First-principles data

r²SCAN+rVV10 run on RbTl3Np2Se6 in C2/m finished: effective mass of electrons along the crystallographic b axis = 7.2 m_e, electron effective mass in a direction tilted 3 degrees from the a axis = 26 m_e
DFT-r2SCAN run on orthorhombic Ti₃O₃N₂ in Cmc2₁, #36 finished: electron effective mass along a = 0.73 m_e, effective mass of electrons along the crystallographic b axis = 4.2 m_e, m_e*[001] = 4.3 m_e
r²SCAN+rVV10 run on trigonal RbLiSeCl₆ in P312, #149 finished: in-plane (ab) electron effective mass = 5.9 m_e, m_e*[001] = 2.9 m_e
r²SCAN+rVV10 run on monoclinic C₅H₅ClN₂ in P2₁/c, #14 finished: m_e*[001] = 3.4 m_e, effective mass of electrons along the crystallographic b axis = 16 m_e, electron effective mass perpendicular to the bc plane = 31 m_e
r²SCAN+rVV10 run on monoclinic BiGa₂AlSe₆ in C2/c, #15 finished: electron m* at 2° relative to the c axis = 0.27 m_e, effective mass of electrons along the crystallographic b axis = 0.32 m_e, effective electron mass at 2° to the a* axis = 3.6 m_e
r²SCAN+rVV10 run on monoclinic Ga₂SnCl₈ in C2/m, #12 finished: electron effective mass at 6° from [101] = 1.0 m_e, electron m* at 23° relative to the c axis = 1.8 m_e, effective mass of electrons along the crystallographic b axis = 4.4 m_e
r²SCAN+U run on YCrO4 in I41/a finished: in-plane (ab) electron effective mass = 1.7 m_e, m_e*[001] = 6.7 m_e
r²SCAN+rVV10 run on triclinic C₁₂H₁₈N₄O in P-1, #2 finished: effective electron mass along a direction 14° from [010] = 2.0 m_e, electron m* at 17° relative to the c axis = 8.7 m_e, effective electron mass at 11° to the a* axis = 12 m_e
r²SCAN+rVV10 run on rhombohedral K₂YGaBr₆ in R3, #146 finished: in-plane (ab) electron effective mass = 1.1 m_e, m_e*[001] = 0.94 m_e
DFT-r2SCAN run on rhombohedral TlBi₂InO₆ in R3, #146 finished: in-plane (ab) electron effective mass = 4.2 m_e, m_e*[001] = 1.2 m_e
r²SCAN+rVV10 run on hexagonal Cs₆TiS₄ in P6₃mc, #186 finished: in-plane (ab) electron effective mass = 5.5 m_e, m_e*[001] = 2.5 m_e
DFT-r2SCAN run on rhombohedral Y₉InSi₃S₂₁ in R3, #146 finished: in-plane (ab) electron effective mass = 1.1 m_e, m_e*[001] = 0.75 m_e
DFT-r2SCAN run on orthorhombic Ca₂Bi₂O₇ in Imma, #74 finished: effective mass of electrons along the crystallographic b axis = 0.29 m_e, m_e*[001] = 0.30 m_e, electron effective mass along a = 0.33 m_e
DFT-r2SCAN run on orthorhombic RbKBeH₄ in Cmcm, #63 finished: electron effective mass along a = 0.56 m_e, m_e*[001] = 0.71 m_e, effective mass of electrons along the crystallographic b axis = 1.2 m_e
r²SCAN+rVV10 run on monoclinic RbTlWS₄ in P2₁/m, #11 finished: effective mass of electrons along the crystallographic b axis = 0.69 m_e, electron effective mass in a direction tilted 12 degrees from the a axis = 1.2 m_e, electron mass 12° off the ab-plane normal = 7.0 m_e
r²SCAN+U run on monoclinic LaTi₆O₁₂ in Cm, #8 finished: electron effective mass in a direction tilted 19 degrees from the a axis = 4.1 m_e, effective mass of electrons along the crystallographic b axis = 5.9 m_e, electron mass 19° off the ab-plane normal = 12 m_e
DFT-r2SCAN run on monoclinic HgVTeO₆ in C2/c, #15 finished: electron effective mass along a = 1.1 m_e, effective mass of electrons along the crystallographic b axis = 19 m_e, electron effective mass perpendicular to the ab plane = 44 m_e
r²SCAN+rVV10 run on triclinic C₆H₅NO₇PbS in P-1, #2 finished: effective electron mass at 21° to the a* axis = 6.2 m_e, electron effective mass at 22° from [111] = 8.8 m_e, electron effective mass at 6° from [11−1] = 19 m_e
r²SCAN+rVV10 run on monoclinic AgGaP₂S₆ in C2, #5 finished: effective electron mass at 6° to the a* axis = 0.36 m_e, effective mass of electrons along the crystallographic b axis = 0.40 m_e, electron m* at 6° relative to the c axis = 0.55 m_e
DFT-r2SCAN run on trigonal Cs₃GdV₂O₈ in P-3m1, #164 finished: in-plane (ab) electron effective mass = 1.1 m_e, m_e*[001] = 2.6 m_e
r²SCAN+rVV10 run on rhombohedral Cs₄Rb₃NaCl₈ in R-3m, #166 finished: in-plane (ab) electron effective mass = 0.43 m_e, m_e*[001] = 0.46 m_e
DFT-r2SCAN run on hexagonal La₃NpO₆Cl₃ in P6₃/m, #176 finished: in-plane (ab) electron effective mass = 20 m_e, m_e*[001] = 1.6 m_e
r²SCAN+rVV10 run on monoclinic Li₂CeAcSe₄ in P2/m, #10 finished: effective mass of electrons along the crystallographic b axis = 2.5 m_e, electron effective mass in a direction tilted 10 degrees from the a axis = 2.7 m_e, electron mass 10° off the ab-plane normal = 5.6 m_e
DFT-r2SCAN run on monoclinic K₃Sr(PO₄)₂ in C2/m, #12 finished: electron effective mass at 21° from [101] = 12 m_e